| Compound | Space group | Method | Remark | Total spin moment [μB per formula unit] |
|---|---|---|---|---|
| monoclinic AuPd3Fe | C2/c, No. 15 | r2SCAN | - | 4.09 |
| RbCrF3 | P-62m | r2SCAN+U | - | 0.00 |
| trigonal Tc2NiO8 | P-3m1, No. 164 | r2SCAN+U | the magnetic order is undecided | 2.00 |
| CeCo4B | P6/mmm | PBE | - | 2.36 |
| orthorhombic PtRe2 | Pnma, No. 62 | r2SCAN | - | 0.00 |
| rhombohedral CrCoLa2O6 | R-3, No. 148 | PBEsol+U+SOC | - | 3.0 |
| Ca4CdS5 | R3m | HSE06 | - | 0.00 |
| monoclinic Lu2Pr4O9 | C2/m, No. 12 | r2SCAN | 4f moments left out | 0.00 |
| cubic FeCrGe | F-43m, No. 216 | r2SCAN | - | 0.2 |
| AgGa5Se8 | I-4 | r2SCAN+rVV10 | - | 0.00 |
| hexagonal Ga3Ti2Zr3 | P6_3/mcm, No. 193 | r2SCAN | the magnetic order is undecided | 1.79 |
| tetragonal Ga3Ru4Cr | I4/mmm, No. 139 | r2SCAN | - | 1.4 |